DFT results

According to PET-OMat-S (machine-learned potential), GaAgPt2 in I4/mmm has a unit-cell volume (8 atoms) of 126.2 Å³.